r²SCAN+rVV10 gives F-43m BAs(110) on R-3m NaYS2(10-14), fit 3 a work of separation of 0.375 J/m², a shortest distance across of 1.98 Å and an interface dipole of 0.814 eV.
r²SCAN+rVV10 predicts that Cu(111) deposited on InGaSb$_{2}$(100) [zincblende (110)] (remark: this method failed a lab check: work of separation) has a work of separation of 1.59 J/m².
r²SCAN+rVV10 gives InNbO$_{4}$(010) deposited on MnF$_{2}$(100) a work of separation of 0.752 J/m², a shortest distance across of 2.12 Å and an interface dipole of -0.601 eV.
r²SCAN+rVV10 gives R-3m BaTiF6(10-10) on Fm-3m SnTe(100) a work of separation of 0.202 J/m², a shortest distance across of 2.99 Å and an interface dipole of 0.148 eV.
r²SCAN+rVV10 gives Ti$_{2}$AlN(0001) deposited on LaNbO$_{4}$(22-1) (remark: this method failed a lab check: work of separation) a work of separation of 2.60 J/m².
r²SCAN+rVV10 predicts that TaN(10-11) [P-62m] deposited on HgIn(01-12) has a work of separation of 1.71 J/m², a shortest distance across of 2.28 Å and a contact potential of -0.01 eV.
r²SCAN+rVV10 predicts that MoSi$_{2}$(001) deposited on MgO(100) (remark: this method failed a lab check: work of separation) has a work of separation of 0.686 J/m².
r²SCAN+rVV10 gives Y$_{3}$TaO$_{7}$(100) deposited on ScNiSb(110) a work of separation of 1.31 J/m², a shortest distance across of 1.94 Å and an interface dipole of -2.16 eV.
r²SCAN+rVV10 gives Zr(0001) deposited on Ge$_{2}$As$_{2}$Te$_{5}$(0001) (remark: this method failed a lab check: work of separation) a work of separation of 2.17 J/m².
r²SCAN+rVV10 predicts that Nb$_{3}$B$_{2}$(100) deposited on AuSn$_{4}$(001) has a work of separation of 2.83 J/m², a shortest distance across of 2.51 Å and a contact potential of -0.40 eV.
r²SCAN+rVV10 gives HfRu(100) deposited on NdOCl(001) (remark: this method failed a lab check: work of separation) a work of separation of 0.920 J/m².
r²SCAN+rVV10 gives Ta(110) deposited on Tb$_{2}$O$_{2}$Te(102), lattice match 2 (remark: this method failed a lab check: work of separation) a work of separation of 1.45 J/m².
r²SCAN+rVV10 predicts that SiGe(110) deposited on TbNiSb(110) has a work of separation of 2.03 J/m², a shortest distance across of 2.26 Å and an interface dipole of 1.40 eV.
r²SCAN+rVV10 predicts that NdSe(100) deposited on SiGe(110) (remark: this method failed a lab check: work of separation) has a work of separation of 1.59 J/m².
r²SCAN+rVV10 gives PrSF(001) deposited on CoAl$_{2}$O$_{4}$(100) a work of separation of 2.23 J/m², a shortest distance across of 2.25 Å and an interface dipole of -1.19 eV.
r²SCAN+rVV10 gives hexagonal Co(10-10) deposited on ErAs(100) a work of separation of 2.52 J/m², a shortest distance across of 2.29 Å and a contact potential of 0.72 eV.